Task: estimate the r2SCAN meta-GGA result for cubic SrLaIr$_4$ (F$\bar{4}$3m, #216).
Answer: spectral reflectance R(λ) at 450 nm 59 %, spectral reflectance R(λ) at 550 nm 72 %, spectral reflectance R(λ) at 633 nm 69 % and spectral reflectance R(λ) at 650 nm 69 %

Task: estimate the HSE06 hybrid DFT result for orthorhombic Ti$_2$O (Cmcm, #63).
Answer: calculated bandgap energy 0.00 eV